SiGe (space group Pmma) by DFT (r2SCAN) -> conventional cell volume 85.33 Å³, number of formula units Z 2
SrO2 (space group I4/mmm) by r2SCAN+rVV10 -> conventional cell volume 82.26 Å³, number of formula units Z 2